Calculated properties

Compound  Space group  Functional  Remark  Result
stannite Cu2GeS4Zn  -  MS-B86bl  -  cell volume V (16 atoms) 301.5 Å³
Fe2GeSbZr2  No. 122  r2SCAN  -  cell volume V (24 atoms) 453.5 Å³; volume per atom 18.90 Å³
InTe  No. 225  PBEsol  -  cell volume V 233.4 Å³; number of formula units Z 4
Mo5Ti3  No. 65  EAM (force field)  -  cell volume V (Z = 2) 259.1 Å³
Cu2Pt  No. 139  EAM (force field)  doubtful: it relaxed to a cell whose proportions differ from the given one's by over 8%  cell volume V 73.26 Å³; number of atoms in the cell 6
rock-salt LaS  No. 225  vdW-DF3-opt2  -  cell volume V (8 atoms) 199.3 Å³
Au2Si2Y  No. 139  r2SCAN  -  cell volume V (10 atoms) 183.8 Å³
Cd4HgTe5  No. 44  PBEsol  -  cell volume V 685.8 Å³; number of formula units Z 2; volume per atom 34.29 Å³
PdSe  No. 131  r2SCAN  -  cell volume V (Z = 2) 87.48 Å³; volume per atom 21.87 Å³
Ac4ClIr2  No. 166  r²SCAN+D4  -  cell volume V (hexagonal axes) 714.0 Å³; number of atoms in the cell 21
Li2O7Si3  No. 57  HSE06  -  cell volume V 577.0 Å³; number of atoms in the cell 48
Li2Mn3O2Se2  No. 11  r2SCAN  -  cell volume V 266.6 Å³; number of atoms in the cell 18
Ta3Be2  P4/mbm  r2SCAN  -  cell volume V 140.7 Å³; number of formula units Z 2
O8Sn3Ti  No. 71  HSE06  -  cell volume V 279.0 Å³; number of atoms in the cell 24
Co2Ge2V  No. 139  PET-OMat-S (machine-learned potential)  -  cell volume V 137.6 Å³; number of formula units Z 2
LuS4V  No. 141  PBEsol  -  cell volume V 537.1 Å³; number of formula units Z 4
Mo3PtTi4  No. 47  r2SCAN  -  cell volume V (Z = 1) 124.6 Å³; volume per atom 15.58 Å³
As2BrITe2  No. 156  r²SCAN+rVV10  -  cell volume V 181.7 Å³; number of formula units Z 1
N3V2W  No. 190  LAK  -  cell volume V 112.0 Å³; number of formula units Z 2; volume per atom 9.332 Å³
Pb2SiGe2  Cm  PET-OMAD-S (machine-learned potential)  -  cell volume V 570.3 Å³; number of formula units Z 4; volume per atom 28.52 Å³
Au2LaY  No. 123  r2SCAN  -  cell volume V 99.76 Å³; number of formula units Z 1
NiO6Pd3  No. 55  r²SCAN+U  -  cell volume V (20 atoms) 217.8 Å³; volume per atom 10.89 Å³
NTiW  No. 156  PET-OMAD-S (machine-learned potential)  -  cell volume V (Z = 1) 35.68 Å³
CoMoZr4  No. 97  r2SCAN  -  cell volume V (12 atoms) 238.3 Å³
Al4GaN2P3  No. 119  vdW-DF-cx  -  cell volume V (Z = 2) 322.5 Å³
Li2Ta2P3Cl3  Amm2  PBEsol  -  cell volume V 359.0 Å³; number of formula units Z 2
CuW  No. 123  PET-OMAD-S (machine-learned potential)  -  cell volume V 27.23 Å³; number of atoms in the cell 2
Sn2Cd3S3Se2  R3m  r2SCAN  -  cell volume V (hexagonal axes, 30 atoms) 894.9 Å³; volume per atom 29.83 Å³
Al3InSb4  No. 8  PBE0+SOC  -  cell volume V 489.3 Å³; number of formula units Z 2; volume per atom 30.58 Å³
Au8BaZn4  No. 139  r2SCAN  -  cell volume V (26 atoms) 474.0 Å³; volume per atom 18.23 Å³
Rh3Co2  Cmmm  PET-OMat-S (machine-learned potential)  -  cell volume V 130.0 Å³; number of atoms in the cell 10; volume per atom 13.00 Å³
CsInTe2  No. 15  r²SCAN+rVV10  -  cell volume V (64 atoms) 2746 Å³; volume per atom 42.90 Å³